| Crystal | Space group | Method | Result |
|---|---|---|---|
| KLi2BP2 | I4/mmm, no. 139 | r²SCAN | unit cell volume 244.8 Å³; number of atoms in the cell 12; volume per atom 20.40 Å³ |
| Cs2Al2Sb2O7 | P-3m1, no. 164 | r²SCAN+rVV10 | unit cell volume 248.2 Å³; number of formula units Z 1 |